We ran r2SCAN+U+rVV10 on NiCl2·4H2O (P21/c) and found that its b-axis hole effective mass is 22 m_0 and its mh at 19° to the (001) plane normal is 35 m_0.